Calculated properties

Ti2O (space group P42/mnm) (on the lattice of Zr2O) was studied in r²SCAN, where its c-axis resistivity–mean free path product equals 13.88 10⁻¹⁶ Ω m².
Within r²SCAN, Mg5Zn (space group P-6m2) is found to have a c-axis resistivity–mean free path product of 11.31 10⁻¹⁶ Ω m².